Calculated properties

Mo3Au2N2 in P6_3/mmc, No. 194, (0001) surface by the study of adsorption in HSE06+D4 (starting from r2SCAN's structures) => energy of adsorption of CO from the D4-corrected HSE06 hybrid functional -0.43 eV